Computed values

HSE run on CaCrOS in Cmc21 (remark: doubtful) finished: total magnetic moment = 0.00 μB per formula unit
r2SCAN+rVV10 run on Na2ZnBr4 in Pnma finished: total magnetic moment = 0.00 μB per formula unit
GGA-PBE run on Be3Al2C3 in P63mc finished: total magnetic moment = 0.00 μB per formula unit
r2SCAN+U+rVV10 run on TiO(NO2)(NO3) in P-1 finished: total magnetic moment = 0.00 μB per formula unit
r²SCAN run on In3GaAl4As8 in P-4 finished: total magnetic moment = 0.00 μB per formula unit
r²SCAN run on HfZr2C in R-3m finished: total magnetic moment = 0.00 μB per formula unit
r2SCAN+rVV10 run on In2VAsSe6 in Pc (remark: the magnetic order is undecided) finished: total magnetic moment = 2.0 μB per formula unit
r2SCAN+U run on Bi3V16O32 in P1 (remark: the magnetic order is undecided) finished: total magnetic moment = 23.00 μB per formula unit
HSE run on Ni2Ru2Co4Si3Ge in Pm (remark: another spin order may be lower) finished: total magnetic moment = 6.99 μB per formula unit
r2SCANh run on Li3TlO2 in C2 finished: total magnetic moment = 0.00 μB per formula unit
PBEsol+SOC run on NiFe in C2/m finished: total magnetic moment = 3.14 μB per formula unit
r2SCAN+rVV10 run on Cu3ZnScTe4 in P-43m finished: total magnetic moment = 0.00 μB per formula unit